Calculated properties

orthorhombic SnRbI₂Cl [Pnma] by hybrid DFT (HSE06) => volume of the conventional unit cell 820.4 Å³, number of atoms in the cell 20
orthorhombic CuBa₂O₃ [Cmcm] by r²SCAN+U => unit cell volume 407.8 Å³, number of atoms in the cell 24, volume per atom 16.99 Å³
AlNb₄C₃ MAX phase by rev-vdW-DF2 => volume of the unit cell 206.7 Å³, number of atoms in the cell 16
monoclinic Pt₃CoW₂Ti₂Si₈ [C2/m] by SevenNet-0 (machine-learned potential) (remark: doubtful: it relaxed to a cell whose proportions differ from the given one's by over 8%) => volume of the conventional unit cell (Z = 2) 462.2 Å³, volume per atom 14.44 Å³
trigonal AlGa₅N₆ [P3m1] by PET-OMAD-S+D3(BJ) (machine-learned potential) => volume of the unit cell 132.5 Å³, number of formula units Z 1, volume per atom 11.04 Å³
WTiSi2 [R-3m] by DFT-PBE => unit cell volume (hexagonal axes, 12 atoms) 192.4 Å³
monoclinic strontium cyanate [P2₁/c] by r²SCAN+rVV10 => cell volume (14 atoms) 163.2 Å³, volume per atom 11.66 Å³
Ge3Si5 [R3m] by GFN1-xTB (tight binding) => cell volume V (hexagonal axes) 546.5 Å³, number of formula units Z 3, volume per atom 22.77 Å³